Computed values

double perovskite Sr2VMoO6; DFT (r2SCAN); total spin moment 0.00 μB/formula unit
monoclinic F6 La1 Na1 Tl2 (space group C2/c, #15); r2SCAN+rVV10; magnetic moment per formula unit 0.00 μB